Task: estimate the r2SCAN meta-GGA result for La₂Ni₆Al [P3̄m1].
Answer: bulk resistivity times mean free path along the axis where the product is largest 24.0 ×10⁻¹⁶ Ω m²

Task: estimate the r2SCAN meta-GGA result for Y₂Ni₂Si₂C [C2/m].
Answer: ε′(633 nm) 2.9 and imaginary permittivity ε″ at 633 nm 12

Task: estimate the r2SCAN meta-GGA result for HfPdZn [P4/mmm].
Answer: average atomic basin volume of hafnium from Bader analysis 14.7 Å³, average atomic basin volume of palladium from Bader analysis 19.7 Å³ and average atomic basin volume of zinc from Bader analysis 15.2 Å³

Task: estimate the r2SCAN+U result for CuNiP₂O₇ [C2].
Answer: energy above hull (E_hull) 18 meV atom⁻¹ and crystallographic density D_x 4.21 g cm⁻³

Task: estimate the r2SCAN meta-GGA result for La2Ir4InSb3 [P-4m2].
Answer: theoretical E_g (with SOC) 0.00 eV

Task: estimate the LAK result for TaVAl [Imma].
Answer: density of electronic states g(E) within roughly 0.2 eV on either side of the Fermi level 0.693 states/eV per atom

Task: estimate the HSE06 hybrid DFT result for MgTa₂S₄ [Imm2] (at 8 GPa).
Answer: lattice constant a 3.255 Å, lattice parameter b 13.01 Å, c 5.585 Å, crystallographic density D_x 7.225 g cm⁻³, mean distance to the closest neighbouring atom 2.435 Å and smallest first-neighbour distance of magnesium 2.488 Å

Q: What does r2SCAN meta-GGA give for Mn₅Ir [C2/m]?
A: The d ln M/d ln V is 0.75 and the bulk modulus (K) is 104 GPa.

Q: What does r2SCAN+SOC give for AgTeSe3 [C2/m] (remark: The undoped crystal's own electrons and holes change the coefficient by 10 μV/K or more up to 10²⁰ per cm³ at 300 K, up to 10²⁰ at 600 K and up to 10²¹ at 900 K, and the second set's often at heavier doping and lower temperature too. Those values, of which some even have their sign reversed, hang on the overlap, and on giving electrons and holes the same relaxation time. r2SCAN can close a real gap. HSE06 gives these bands a gap of 0.16 eV)?
A: The intrinsic conductivity normalised by the relaxation time τ at room temperature is 7.3 ×10¹⁸ per Ω m s, the intrinsic conductivity normalised by the relaxation time τ at 600 K is 12 ×10¹⁸ per Ω m s and the intrinsic conductivity normalised by the relaxation time τ at 900 K is 17 ×10¹⁸ per Ω m s.

Task: estimate the HSE06 hybrid DFT result for Th₆OsCl₁₅ [Im3̄m].
Answer: theoretical band gap in one spin channel 1.73 eV

Task: estimate the r2SCAN meta-GGA result for MgRuPtGa [F-43m].
Answer: unscreened free-electron (Drude) plasma energy 5.95 eV, lowest plasmon energy 18.97 eV, solar-weighted absorptance of an optically thick sample 43 %, luminous transmittance T_lum for a 10 nm thin film 30 % and mean imaginary dielectric constant ε₂ due to interband transitions at wavelengths of 800 to 2500 nm 14

Q: What does r2SCAN meta-GGA give for LaPd [Cmcm]?
A: The average linear coefficient of thermal expansion (CTE) at 100 K is 11.3 ×10⁻⁶ K⁻¹, the average linear coefficient of thermal expansion (CTE) at 200 K is 12.7 ×10⁻⁶ K⁻¹, the average linear coefficient of thermal expansion (CTE) at 400 K is 13.1 ×10⁻⁶ K⁻¹, the average linear coefficient of thermal expansion (CTE) at 500 K is 13.2 ×10⁻⁶ K⁻¹ and the average linear coefficient of thermal expansion (CTE) at 700 K is 13.3 ×10⁻⁶ K⁻¹.